Calculated properties

At the r2SCAN level, V12CoGa3 in Pmmm shows a total magnetic moment of 0.00 μB per formula unit. According to r2SCAN+U, BaNiO4Si in Pna2_1 has a total magnetic moment of 0.00 μB per formula unit.